Simulation summary

compound  symmetry  method  result
carbon  Fd-3m  GGA-PBEsol  unit cell volume (8 atoms) 44.86 Å³; volume per atom 5.608 Å³
Zn2PF  P-6m2  DFT-LDA  volume of the conventional unit cell (4 atoms) 63.20 Å³; volume per atom 15.80 Å³